Calculated properties

Compound & Space group & Functional & Cell volume V [Å³] & Number of formula units Z & Volume per atom [Å³] \\
\hline
In$_2$SiS$_3$ & P$\bar{1}$, triclinic & r2SCAN+rVV10 & 301.0 & 2 & 25.08 \\